[vdW-DF-cx] KH3Se2O6 [Pbcn]: conventional cell volume (Z = 4) = 628.8 Å³
[r²SCAN] Ca2Pd3Sb4 [I4/mmm, #139]: cell volume V = 846.0 Å³, number of formula units Z = 4, volume per atom = 23.50 Å³
[r²SCAN+rVV10] Ce2PdCuSb4 [P-4m2]: unit cell volume = 191.9 Å³, number of atoms in the cell = 8
[r²SCAN] InGaN2 [P3m1, #156]: unit-cell volume = 54.07 Å³, number of formula units Z = 1
[HISS] PtPdPb4 [P4/mmm]: conventional cell volume = 151.3 Å³, number of formula units Z = 1
[GGA-PBEsol] BaCa6 [R-3]: unit cell volume (hexagonal axes, Z = 3) = 889.8 Å³
[r²SCAN] La2NiRhO6 [P2_1/c, #14]: unit cell volume (20 atoms) = 243.8 Å³, volume per atom = 12.19 Å³
[r²SCAN] BaFeZnGa2 [P4/mmm, #123]: unit cell volume (Z = 1) = 108.2 Å³
[PBE+D3(BJ)] CuInP2Se6 [P-31c]: volume of the unit cell (Z = 2) = 454.7 Å³
[GGA-PBEsol] antiperovskite Mn3GaC [Pm-3m, #221]: unit cell volume = 53.26 Å³, number of atoms in the cell = 5, volume per atom = 10.65 Å³
[r²SCAN] monoclinic barium bismuthate [C2/m, #12]: volume of the conventional unit cell (Z = 4) = 331.4 Å³
[r²SCAN] CaNi8Zn14 [C2/m, #12]: volume of the conventional unit cell = 632.5 Å³, number of atoms in the cell = 46
[GGA-PBE] Cd2SnCuO4 [Pmm2, #25]: volume of the unit cell = 120.8 Å³, number of formula units Z = 1, volume per atom = 15.09 Å³
[GGA-PBEsol] Sr3Ga3Si2AsO14 [P321]: conventional cell volume (Z = 1) = 290.5 Å³, volume per atom = 12.63 Å³
[r²SCAN] Rh8Cd5Sn3 [Pm-3m]: volume of the conventional unit cell = 260.3 Å³, number of formula units Z = 1
[rMS-RPBEl] NiPdAgIn [Pmmm, #47]: volume of the conventional unit cell (4 atoms) = 62.07 Å³
[r²SCAN] Be4Se3S [P-43m, #215]: unit cell volume = 132.2 Å³, number of formula units Z = 1
[rVV10] AlGa3Se4F4 [P3m1]: unit-cell volume = 263.2 Å³, number of formula units Z = 1
[r²SCAN] HfSn3Se8 [I-42m]: unit-cell volume = 618.5 Å³, number of atoms in the cell = 24
[PBE+D3(BJ)] Mo2Se3Te [P-3m1, #164]: unit cell volume = 249.3 Å³, number of formula units Z = 2
[r²SCAN] Ti3Cu4Si4 [Immm, #71]: unit cell volume = 297.9 Å³, number of atoms in the cell = 22
[HSE] Ti6C2N [P4_2/mnm, #136]: cell volume V (Z = 2) = 227.0 Å³, volume per atom = 12.61 Å³
[r²SCAN] B4C3 [R-3m, #166]: unit cell volume (hexagonal axes) = 344.4 Å³, number of atoms in the cell = 42
[r²SCAN+rVV10] Ag6Be3SnMoSiTe12 [Cm]: cell volume V = 1380 Å³, number of atoms in the cell = 48
[r²SCAN+U] MgNi4CoO8 [P-1]: volume of the unit cell (Z = 1) = 139.6 Å³, volume per atom = 9.970 Å³
[r²SCAN] MgTa2O4 [Pnnm, #58]: conventional cell volume (14 atoms) = 155.3 Å³, volume per atom = 11.09 Å³
[Stillinger-Weber (force field)] zinc-blende cadmium selenide [F-43m, #216]: volume of the unit cell (8 atoms) = 221.4 Å³
[HSE] Ta4MgC2As [P-6m2, #187]: conventional cell volume = 119.2 Å³, number of formula units Z = 1, volume per atom = 14.91 Å³
[r²SCAN] Ba8Sr2Zn [Immm]: unit cell volume = 1302 Å³, number of atoms in the cell = 22
[GGA-PBEsol] Ag2MgGeSe2Te2 [P1, #1]: volume of the conventional unit cell (16 atoms) = 453.2 Å³
[r²SCAN+SOC] MgCdZr2Zn2 [Imma, #74]: cell volume = 463.7 Å³, number of atoms in the cell = 24
[GGA-PBE] Mn6SnP4 [P-6m2, #187]: unit cell volume (11 atoms) = 137.2 Å³